formula; symmetry; system; theory; remark; E − EFM (reference started ferromagnetic) [meV per Fe atom]
Ta2WFe; P4/mmm, tetragonal; no spin; r2SCAN-L; doubtful: it includes the strain energy of another functional's geometry; 183.0